Pt12In3Al (P4/mmm)
functional: r2SCAN meta-GGA
average volume per atom: 15.8 Å^3/atom